DFT results

In2AlHTe3S (Cm) / r²SCAN / magnetic moment: 0.00 μB/formula unit
IrTl2SbO8 (Cmmm) / PBEsol (remark: another spin order may be lower) / magnetic moment: 1.26 μB/formula unit
Mo2CoBe3 (P6_3/mmc) / r²SCAN / magnetic moment: 0.00 μB/formula unit
FeNi4 (C2/m) / PBE (remark: another spin order may be lower) / magnetic moment: 5.09 μB/formula unit
Cu2GeS3 (Imm2) / HSE06 / magnetic moment: 0.00 μB/formula unit
NdTa26C27 (Fm-3m) / r²SCAN (remark: 4f moments left out) / magnetic moment: 0.00 μB/formula unit
NaNb2O4F2 (P3_221) / r²SCAN / magnetic moment: 0.00 μB/formula unit
InGaSeS (R3m) / r2SCAN+rVV10 / magnetic moment: 0.00 μB/formula unit